DFT results

With PET-OMat-S (machine-learned potential), we obtain for ScGe2 [No. 63] ((001) in-plane biaxial strain of +2%) (remark: without LO-TO splitting) a highest optical phonon frequency at Γ of 253 cm⁻¹.
Calculations on ScY2Mg3 [No. 123] with HSE06 (remark: without LO-TO splitting) yield a highest optical phonon frequency at Γ of 243 cm⁻¹.
With PET-OMAD-S (machine-learned potential), we obtain for ZrNb2Si2 [P4/mbm] (remark: without LO-TO splitting) a highest optical phonon frequency at Γ of 438 cm⁻¹.
With r2SCAN, we obtain for Ir2SrO6 [No. 162] (remark: without LO-TO splitting) a highest optical phonon frequency at Γ of 684 cm⁻¹.
With PBEsol, we obtain for Sn3HfO8 [No. 47] (remark: without LO-TO splitting) a highest optical phonon frequency at Γ of 761 cm⁻¹.
Calculations on PtTeBr2 [No. 11] (lattice fixed to that of PtTeCl2) with r2SCAN+rVV10 (remark: without LO-TO splitting) yield a highest optical phonon frequency at Γ of 228 cm⁻¹.
Calculations on Mo8NbTa [No. 65] (+2% (001) biaxial strain, out-of-plane dimension fixed) with PBEsol (remark: without LO-TO splitting) yield a highest optical phonon frequency at Γ of 251 cm⁻¹.
With r2SCAN+U, we obtain for BaNiP2O7 [P-1] (remark: without LO-TO splitting) a highest optical phonon frequency at Γ of 1217 cm⁻¹.
With r2SCAN+rVV10, we obtain for NiTaTe5 [No. 63] (remark: without LO-TO splitting) a highest optical phonon frequency at Γ of 231 cm⁻¹.
Calculations on Sn2VS3Se3 [No. 146] (+2.4% (0001) biaxial strain, out-of-plane dimension fixed) with r2SCAN+D3(BJ) (remark: without LO-TO splitting) yield a highest optical phonon frequency at Γ of 346 cm⁻¹.
With r2SCAN, we obtain for Zn2Hg4S3Se3 [No. 156] ((0001) in-plane biaxial strain of -1.5%) (remark: without LO-TO splitting) a highest optical phonon frequency at Γ of 322 cm⁻¹.
Calculations on NiPtGeSi [No. 25] (at 5 GPa) with SOGGA (remark: without LO-TO splitting) yield a highest optical phonon frequency at Γ of 408 cm⁻¹.